We ran r2SCANh on Ag6Sn9GeP12 in I-4 and found that its volume per atom is 22.8 Å³ per atom.
We ran r2SCAN+rVV10 on La₆BiSe₃S₂ in C2/m and found that its volume per atom is 28.5 Å³ per atom.
We ran r2SCAN meta-GGA on Ac₂Au₄ZnSi₃ in P4̄m2 and found that its volume-specific absorption cross-section σ_abs/V of a small sphere in H₂O (400–700 nm) is 17 μm²/μm³ and its volume-specific absorption cross-section σ_abs/V of a small sphere in H₂O (700–1350 nm) is 7.9 μm²/μm³.
We ran DFT (PBEsol) on Co₂Ni₂GeSi in P4mm and found that its K_0 is 204 GPa.
When TaNbTe₄ in P6̄m2 is calculated with r2SCAN+rVV10, the magnetic moment per atom is 0.28 μB/atom.
We ran r2SCAN meta-GGA on La₂ScAl in P2₁/m and found that its unscreened plasma frequency is 2.12 eV, its rms band velocity at the Fermi level is 2.05 ×10⁵ m/s, its interconnect figure of merit ρλ is 24.7 ×10⁻¹⁶ Ω m², its minimum unscreened plasma frequency is 1.78 eV, its highest plasma frequency ω_p in any direction is 2.27 eV and its resistivity scaling figure of merit ρλ for the best axis is 21.9 ×10⁻¹⁶ Ω m².
We ran r2SCAN+rVV10 on a small electron polaron in WMoTe₂Se₂ in P6̄m2 (remark: no self-trapped carrier was found) and found that its self-trapping energy E_ST is 0.00 eV.
We ran r2SCAN meta-GGA on FeCo4 in I4/mmm and found that its 3d-projected local density of states at the Fermi level per eV per iron atom is 0.39 and its 3d-projected local density of states at the Fermi level per eV per cobalt atom is 0.77.
We ran r2SCAN+rVV10 on C₂H₁₄F₄O₅SZr in P1̄ and found that its ⟨V_Bader⟩(Zr) is 9.6 Å³, its ⟨V_Bader⟩(H) is 3.5 Å³, its ⟨V_Bader⟩(C) is 10.7 Å³, its ⟨V_Bader⟩(O) is 17.7 Å³, its ⟨V_Bader⟩(S) is 14.6 Å³ and its ⟨V_Bader⟩(F) is 15.5 Å³.
We ran HSE06 + SOC on hole-type charge carriers in B1 yttrium monoarsenide and found that its highest power factor normalised by the relaxation time at 300 K is 2.3 ×10¹⁰ W/(m K² s), its highest power factor normalised by the relaxation time at 600 K is 8.5 ×10¹⁰ W/(m K² s) and its highest power factor normalised by the relaxation time at 900 K is 16 ×10¹⁰ W/(m K² s).
When Rb₂MnSbF₆ in I4/mmm is calculated with r2SCAN+U, the ⟨V_Bader⟩(Rb) is 28.0 Å³, the ⟨V_Bader⟩(Mn) is 9.6 Å³, the ⟨V_Bader⟩(Sb) is 23.7 Å³ and the ⟨V_Bader⟩(F) is 16.8 Å³.
When V₄Mo₄Cr in I4/mmm is calculated with r2SCAN meta-GGA, the hyperbolic spectral bandwidth Δ(ħω) is 0.00 eV and the mean imaginary dielectric constant ε₂ due to interband transitions at wavelengths of 800 to 2500 nm is 45.
When PMCA copper zinc tin selenide is calculated with mBEEF, the density of states N(E) averaged over approximately E_F ± 0.4 eV is 0.196 states/eV per atom.
When Cs₂IrAgH₆ in P3̄m1 is calculated with r2SCAN meta-GGA, the electron DOS mass m_de is 2.0 m_0, the N_c at 300 K is 7.1e+19 cm⁻³, the energy offset of the second conduction band from the first is 1.00 eV, the effective mass of holes is 9.7 m_0, the m_h* (DOS) is 24 m_0 and the N_V (300 K) is 3e+21 cm⁻³.
When K₂LiGaBi₂ in Ibam is calculated with r2SCAN+rVV10, the potassium electric field gradient (V_zz) is -0.88 ×10²¹ V/m², the asymmetry parameter η of the K EFG tensor is 0.32, the magnitude of e²qQ/h at the K site is 1.28 MHz, the K NQR frequency ν_NQR (highest line) is 0.649 MHz, the lithium electric field gradient (V_zz) is -0.06 ×10²¹ V/m² and the asymmetry parameter η of the Li EFG tensor is 0.55.
We ran an optimally tuned hybrid with spin-orbit coupling on NaCuAl₂Te₄ in I4̄ and found that its calculated energy gap is 2.67 eV.